- tetragonal ordered AlSb0.5P0.5 (I-42d), (110) surface plane: band alignment in G0W0 (on r²SCAN's bands) surface ionization energy (G0W0) 6.10 eV, surface G0W0 electron affinity 4.04 eV, CBM energy above the H⁺/H₂ redox level at pH 7 (G₀W₀) -0.01 eV, OER overpotential χ(O₂) supplied by the G₀W₀ valence band edge at pH 7 0.85 eV, min(HER margin, OER margin) at pH = 7 (G0W0, lowest-energy facet) -0.01 eV